First-principles data

Compound; Symmetry; Theory; Remark; Net magnetic moment per formula unit [μB]
LiGdP4O12 (lithium gadolinium tetraphosphate); C2/c, No. 15; DFT (r2SCAN); the magnetic order is undecided; 7.00